Computed values

compound  space group  functional  N_V (300 K) [cm^-3]  valence-band separation E_v1 − E_v2 within the VBM spin channel [eV]  energy offset to the valence-band maximum of the other spin channel [eV]
Tb3CrSe6  Pnnm  DFT (r2SCAN)  7.3e+18  0.00  0.04